Simulation summary

| Crystal | Symmetry | Functional | Formation energy per O atom by the RPA [eV] |
|---|---|---|---|
| La2CeO5 | C2/c | derived from the RPA on formation and cohesion (on PBEsol's orbitals) | -5.66 |